Calculated properties

With r2SCAN+rVV10, we obtain for monoclinic KNpBr₆ (C2/m) a bulk interlayer spacing of 5.52 angstrom and a shortest interlayer contact of 3.57 angstrom.

Calculations on monoclinic InSnTe₃ (C2/m) with r2SCAN+rVV10 yield a bulk interlayer spacing of 11.17 angstrom and a shortest interlayer contact of 3.47 angstrom.

Calculations on monoclinic Ba₃Rh (C2/m) with r2SCAN+rVV10 yield a bulk interlayer spacing of 7.29 angstrom and a shortest interlayer contact of 4.65 angstrom.

With r2SCAN+rVV10, we obtain for ScHfTe4 (P2/m) a bulk interlayer spacing of 6.66 angstrom and a shortest interlayer contact of 3.88 angstrom.